Calculated properties

According to HSE06 hybrid DFT, Ag4BiF10 (I4/m) has a magnitude of the largest Ag magnetic moment within atomic spheres of 0.50 Bohr magnetons and a magnitude of the largest F magnetic moment within atomic spheres of 0.19 Bohr magnetons. At the r2SCAN with HSE06 band edges level, the Lu_Ta defect in LuTaO₄ (I4₁/a, No. 88) (remark: further charges may be stable) shows a no. of unpaired electrons for defect charge 0 of 0.00, a no. of unpaired electrons for defect charge -1 of 1 and a no. of unpaired electrons for defect charge -2 of 0.00. According to r2SCAN+U+rVV10, C₁₂H₁₈MnO₁₄S₂ (P1̄, No. 2) has a pressure derivative of the band gap of -175 meV/GPa, a calculated band-gap deformation potential dE_g/d ln V of 2.78 eV, a calculated V(∂E_g^dir/∂V) of 2.89 eV, a logarithmic volume derivative of the magnetic moment of 0.00 and a bulk modulus under hydrostatic loading of 16.0 GPa. At the r2SCAN meta-GGA level, the (001) surface of Ag3MgF6 (P21/c) (ending in 2 F over AgMg and, on the other side, ending in F over Ag) shows a surface energy γ̄ (mean of top and bottom surfaces) of 0.46 J/m^2 and an azimuthally averaged mean surface stress (tensile > 0) of 0.1 N/m. According to r2SCAN meta-GGA, Sr2(CN2)F2 (P-3m1) has a strontium phonon band centre of 141 cm-1, a carbon phonon band centre of 846 cm-1, a nitrogen phonon band centre of 545 cm-1 and a fluorine phonon band centre of 251 cm-1. At the HSE06 hybrid DFT level, Ba₂Sc₂O₅ (C2/m, No. 12) (keeping the Ba₂In₂O₅ lattice) shows a calculated electronic band gap of 5.14 eV. According to r2SCAN meta-GGA, Sr₃ZnGe₃ (C2/m, No. 12) has a Bader volume averaged over Sr sites of 20.8 Å^3, a Bader volume averaged over Zn sites of 20.6 Å^3 and a Bader volume averaged over Ge sites of 33.5 Å^3. According to r2SCAN meta-GGA, a (101) slab of Co₄Ga (I4/m, No. 87) (half a plane of Ga termination above Co) has a local magnetic moment of the topmost Co atoms of 1.96 Bohr magnetons. According to r2SCAN+rVV10, Rb₂YBiSe₄ (P2/m, No. 10) (for T = 600 K) has a phonon frequency at which cumulative κ_lat reaches 50% of the total of 38 cm-1 and a phonon frequency at which cumulative κ_lat reaches 90% of the total of 100 cm-1. At the r2SCAN meta-GGA level, Na2Zn3(SeO3)4 (C2/c) shows a convex hull distance ΔE_hull of 0.0 meV per atom, an E_coh per atom of 3.73 eV atom⁻¹ and a crystal density of 4.18 g/cc. According to r2SCAN with HSE06 band edges, the Hᵢ defect in SiC (P6₃mc, No. 186) (at the chemical potential limit most favorable to the defect) has a formation energy with the Fermi level at midgap of 2.75 eV. At the r2SCAN+rVV10 shifted to the HSE06 gap level, AlPS₄ (P222, No. 16) shows a long-wavelength limit of the optical refractive index n_∞ of 2.06, a high-frequency dielectric constant ε_∞ of 4.23, a real part of the complex refractive index at 589 nm of 2.12, a zero-frequency electronic birefringence Δn(0) of 0.085, a Δn at 589 nm of 0.090 and a constringence of 24.